Computed values

We ran DFT (r2SCAN) on γ''-iron mononitride and found that its volume of the conventional unit cell is 74.54 Å³ and its number of formula units Z is 4. We ran MACE-MPA-0 (machine-learned potential) on Cu3AsSeS3 in Cm and found that its volume of the conventional unit cell (16 atoms) is 310.8 Å³. When Ba3SrHf4O12 in Im-3m is calculated with DFT (r2SCAN), the volume of the conventional unit cell is 576.4 Å³ and the number of formula units Z is 2. We ran DFT (r2SCAN) on ZrGe2O6 in P-31m and found that its volume of the conventional unit cell (9 atoms) is 94.32 Å³ and its volume per atom is 10.48 Å³. When Nb3CuAu2Zn6 in Cmmm is calculated with r2SCAN+SOC, the volume of the conventional unit cell is 365.8 Å³, the number of atoms in the cell is 24 and the volume per atom is 15.24 Å³. We ran RPBE on Cs2PbSnBr6 in P4/m and found that its volume of the conventional unit cell (Z = 1) is 425.0 Å³. When TaNb2Si6 in P1 is calculated with DFT (r2SCAN), the volume of the conventional unit cell is 261.1 Å³ and the number of atoms in the cell is 18. We ran Stillinger-Weber (force field) on CdHg4Se4Te in Imm2 and found that its volume of the conventional unit cell is 583.6 Å³, its number of formula units Z is 2 and its volume per atom is 29.18 Å³. When Rb2HgIn2I6 in P-1 is calculated with r2SCAN+rVV10, the volume of the conventional unit cell is 453.5 Å³ and the number of formula units Z is 1. We ran DFT (PBE) on Zr2CN in R-3m and found that its volume of the conventional unit cell (hexagonal axes) is 150.5 Å³ and its number of atoms in the cell is 12. When AgAlHfSe4 in I-4 is calculated with DFT (PBEsol), the volume of the conventional unit cell is 372.1 Å³, the number of atoms in the cell is 14 and the volume per atom is 26.58 Å³. We ran PBEsol+D3 on SrLa2S2F4 in I4/mmm and found that its volume of the conventional unit cell (Z = 2) is 314.9 Å³. When Cr7C5 in C2/m is calculated with DFT (r2SCAN), the volume of the conventional unit cell is 241.0 Å³ and the number of formula units Z is 2. We ran hybrid DFT (HSE06) on BAs3O6 in P-1 and found that its volume of the conventional unit cell is 383.0 Å³ and its number of formula units Z is 2. We ran SCAN on rock salt lead(II) selenide and found that its volume of the conventional unit cell is 232.5 Å³ and its number of formula units Z is 4. We ran DFT (PBE) on alpha-zirconium in P63/mmc and found that its volume of the conventional unit cell (2 atoms) is 46.66 Å³. We ran DFT (r2SCAN) on CaCu2O4 in I-42d and found that its volume of the conventional unit cell (Z = 4) is 356.2 Å³. When GaBN2 in R3m is calculated with DFT (r2SCAN), the volume of the conventional unit cell (hexagonal axes, 12 atoms) is 103.7 Å³. When CsRbCu2F6 in I422 is calculated with PET-MAD-S 1.6 (machine-learned potential), the volume of the conventional unit cell is 306.0 Å³ and the number of formula units Z is 2. We ran DFT (LDA) on AuGaBr4 in C2/m and found that its volume of the conventional unit cell (Z = 2) is 301.7 Å³. We ran PET-OMat-S (machine-learned potential) on Hf2IrPdSi2 in P21/m and found that its volume of the conventional unit cell is 193.4 Å³ and its number of atoms in the cell is 12. When Ag2PdCr2O6 in C2/m is calculated with r2SCAN+U, the volume of the conventional unit cell is 287.3 Å³ and the number of atoms in the cell is 22. We ran MACE-MPA-0 (machine-learned potential) on BaInAlGe2 in P3m1 and found that its volume of the conventional unit cell (5 atoms) is 137.4 Å³. We ran r2SCAN+D3(BJ)-ATM on ZnBi2ZrO6 in R3 and found that its volume of the conventional unit cell (hexagonal axes) is 409.1 Å³ and its number of atoms in the cell is 30. When YTi2Al4 in I4/mmm is calculated with DFT (PBEsol), the volume of the conventional unit cell (Z = 2) is 251.7 Å³. When Zn4NiCuGa2 in P4/mmm is calculated with SevenNet-l3i5 (machine-learned potential), the volume of the conventional unit cell is 114.2 Å³ and the number of atoms in the cell is 8. When ε-bismuth trioxide is calculated with SevenNet-0+D3(BJ) (machine-learned potential), the volume of the conventional unit cell is 344.4 Å³, the number of atoms in the cell is 20 and the volume per atom is 17.22 Å³. When magnesium aluminum oxide spinel is calculated with DFT (r2SCAN), the volume of the conventional unit cell (56 atoms) is 528.1 Å³. We ran r2SCANh on double perovskite Ba2CdWO6 in Fm-3m and found that its volume of the conventional unit cell (40 atoms) is 580.8 Å³. When KHoBeF6 in P21/m is calculated with DFT (r2SCAN), the volume of the conventional unit cell (18 atoms) is 232.4 Å³ and the volume per atom is 12.91 Å³. We ran DFT (r2SCAN) on Mo3N2 in R-3m and found that its volume of the conventional unit cell (hexagonal axes) is 168.0 Å³, its number of formula units Z is 3 and its volume per atom is 11.20 Å³. We ran rev-vdW-DF2 on HfAu2 in I4/mmm and found that its volume of the conventional unit cell (Z = 2) is 109.8 Å³.